First-principles data

| crystal | symmetry | system | theory | calculated gap between filled and empty levels [eV] |
|---|---|---|---|---|
| SnHgAg$_2$Se$_2$Te$_2$ | C2, No. 5 | Cd replacing Ag (CdAg), 1 of 8 replaced | DFT (r2SCAN) | 0.000 |
| Zn$_2$Hg$_5$Te$_7$ | F222, No. 22 | Al replacing Hg (AlHg) (site 1 of 3), 1 of 10 replaced | WC | 0.000 |
| HfTe5 | Cmcm | Pb substituting for Hf, 1 in 6 | hybrid DFT (HSE06) | 0.000 |